r2SCAN run on Na3Sn2ClF6 (R-3c) finished: unit cell volume (hexagonal axes, Z = 6) = 1221 Å³
PBEsol run on GeO8Si3 (P2/m) finished: unit cell volume (12 atoms) = 98.91 Å³, volume per atom = 8.243 Å³
LDA run on scheelite-type INaO4 finished: unit cell volume = 312.0 Å³, number of atoms in the cell = 24, volume per atom = 13.00 Å³
r2SCAN run on calcium indium niobium oxide (Ca2InNbO6) (P21/c) finished: unit cell volume (20 atoms) = 249.8 Å³
r2SCAN run on ZrGe5N8 (I-4) finished: unit cell volume = 337.5 Å³, number of atoms in the cell = 28, volume per atom = 12.05 Å³
r2SCAN run on La-Ni-Pb compound La12Ni6Pb (Im-3) finished: unit cell volume (Z = 2) = 1079 Å³
r2SCAN run on PtSiS (Pbca) finished: unit cell volume = 398.9 Å³, number of atoms in the cell = 24
r2SCAN run on Hf2SiN4 (P-3m1) finished: unit cell volume (Z = 1) = 93.72 Å³
SG4 run on scandium copper oxide (ScCu7O12) (Im-3) finished: unit cell volume = 370.4 Å³, number of atoms in the cell = 40, volume per atom = 9.261 Å³
rVV10 run on S4SnTe (P2/m) finished: unit cell volume (6 atoms) = 146.5 Å³, volume per atom = 24.42 Å³
rev-vdW-DF2 run on BP (P-6m2) finished: unit cell volume (4 atoms) = 63.80 Å³, volume per atom = 15.95 Å³
PBEsol run on NaLiCdTiO4 (I-4) finished: unit cell volume = 212.1 Å³, number of atoms in the cell = 16
SevenNet-l3i5 (machine-learned potential) run on Mg-La-Hf compound Mg3LaHf2 (P4/mmm) finished: unit cell volume = 145.6 Å³, number of formula units Z = 1
WC run on Mn-Pd-Ga compound MnPdGa2 (P4/mmm) (remark: not the ground state) finished: unit cell volume (Z = 1) = 54.51 Å³
optB86b-vdW run on YNbO4 (P2/c) finished: unit cell volume = 148.0 Å³, number of formula units Z = 2
r²SCAN+D3(BJ)-ATM run on cadmium mercury telluride (Cd2HgTe3) (Pmn21) finished: unit cell volume = 417.9 Å³, number of atoms in the cell = 12
r2SCAN run on Co2GeSi3 (R-3m) finished: unit cell volume (hexagonal axes) = 468.0 Å³, number of atoms in the cell = 36
r2SCAN run on lithium tantalum oxide (Li5TaO5) (C2/m) finished: unit cell volume = 212.7 Å³, number of atoms in the cell = 22, volume per atom = 9.670 Å³
HSE06 run on CHf3N4V2 (P3m1) (remark: doubtful) finished: unit cell volume = 107.3 Å³, number of atoms in the cell = 10, volume per atom = 10.73 Å³
r2SCAN run on AlAs2GaIn2P2 (Ima2) finished: unit cell volume = 774.5 Å³, number of formula units Z = 4
PBEsol run on Sc2HfNiCu2Al3 (Amm2) finished: unit cell volume = 284.8 Å³, number of atoms in the cell = 18
r2SCAN run on InS7Sc6Se2 (C2/m) finished: unit cell volume (Z = 2) = 765.1 Å³, volume per atom = 23.91 Å³
r2SCAN run on monoclinic Dy2O3 finished: unit cell volume (Z = 6) = 410.4 Å³, volume per atom = 13.68 Å³
LDA run on Zr-Pd-Cd compound ZrPd2Cd (Fm-3m) finished: unit cell volume = 266.2 Å³, number of formula units Z = 4, volume per atom = 16.64 Å³